Calculated properties

Crystal  Space group  Functional  Result  measured
Ca₂ZnAsP  Cmc2₁  r2SCAN  n (E ∥ a) 2.982; refractive index for light polarized along the b axis 2.943; refractive index for polarisation parallel to the c-axis 2.974  -
Au₂O₃ (gold sesquioxide)  Fdd2  r2SCAN  n (E ∥ a) 3.098; refractive index for light polarized along the b axis 2.932; refractive index for polarisation parallel to the c-axis 2.378  -
ordered Mg₀.₅Zn₀.₅Te  P4̄m2  r2SCAN and r2SCAN+rVV10  ordinary refractive index 2.512; refractive index for polarisation parallel to the c-axis 2.480  -
Zn₂SnSe₄ (zinc tin selenide)  I4̄2m  r2SCAN and r2SCAN+rVV10  ordinary refractive index 2.657; refractive index for polarisation parallel to the c-axis 2.697  -
3R-gallium monoselenide  -  r2SCAN  ordinary refractive index 2.726; refractive index for polarisation parallel to the c-axis 2.393  GaSe (phase not stated): refractive index = 2.81 (single crystal, at 3391.3 nm, in the basal plane), refractive index = 2.44 (single crystal, at 10600 nm, along c, 293 K)
K₂HgSnSe₄ (potassium mercury tin selenide)  I4̄2m  r2SCAN and r2SCAN+rVV10  ordinary refractive index 2.268; refractive index for polarisation parallel to the c-axis 2.748  -
ordered In₀.₂₅Al₀.₇₅Te  P6₃mc  r2SCAN  ordinary refractive index 2.821; refractive index for polarisation parallel to the c-axis 2.500  -
AlPSe₂S₂  P222  r2SCAN  n (E ∥ a) 2.067; refractive index for light polarized along the b axis 2.132; refractive index for polarisation parallel to the c-axis 2.005  -
WMo₂Se₄S₂  P3m1  r2SCAN and r2SCAN+rVV10  ordinary refractive index 3.828; refractive index for polarisation parallel to the c-axis 2.331  -
KLaGeS₄  P2₁  r2SCAN  refractive index for light polarized at θ = 3° from z and φ = 0° from x 1.960; refractive index for light polarized along the b axis 2.192; refractive index for light polarized at θ = 87° from z and φ = 180° from x 2.232  -
HgZn3Te4  Pmn21  r2SCAN  n (E ∥ a) 2.925; refractive index for light polarized along the b axis 2.902; refractive index for polarisation parallel to the c-axis 2.944  -
ordered AlAs₀.₅P₀.₅  P4̄m2  r2SCAN  ordinary refractive index 2.783; refractive index for polarisation parallel to the c-axis 2.786  -
Ge2Se3S  Cm  r2SCAN and r2SCAN+rVV10  refractive index for light polarized at θ = 14° from z and φ = 180° from x 2.067; refractive index for light polarized at θ = 76° from z and φ = 0° from x 2.216; refractive index for light polarized along the b axis 2.649  -
cinnabar-type mercury(II) selenide  -  r2SCAN  ordinary refractive index 3.049; refractive index for polarisation parallel to the c-axis 3.430  HgSe (F-43m): refractive index = 3.46 (at 589 nm)
Cd₃Se₂S  Cc  r2SCAN and r2SCAN+rVV10  refractive index for light polarized along the b axis 2.484; refractive index for light polarized at θ = 63° from z and φ = 0° from x 2.485; refractive index for light polarized at θ = 27° from z and φ = 180° from x 2.485  -
Ba₂S₃ (barium sulfide)  I4₁md  r2SCAN and r2SCAN+rVV10  ordinary refractive index 2.232; refractive index for polarisation parallel to the c-axis 2.174  -
Bi₂MgSnO₆ (bismuth magnesium tin oxide)  R3  r2SCAN  ordinary refractive index 2.282; refractive index for polarisation parallel to the c-axis 2.224  -
rhombohedral perovskite cesium trichlorogermanate  -  r2SCAN  ordinary refractive index 1.996; refractive index for polarisation parallel to the c-axis 1.947  -
ZnBeS₂ (zinc beryllium sulfide)  Pmn2₁  r2SCAN  n (E ∥ a) 2.269; refractive index for light polarized along the b axis 2.304; refractive index for polarisation parallel to the c-axis 2.279  -